DFT results

rock salt magnesium selenide (Fm3̄m)
functional: CHGNet 0.3.0 (machine-learned potential)
unit cell volume (8 atoms): 166.2 Å³